1. InGaP$_2$ (P3m1): LAK unit cell volume 95.33 Å³, number of formula units Z 1
2. Mg2CdZnO4 (P3m1): DFT (LDA) unit-cell volume (8 atoms) 101.2 Å³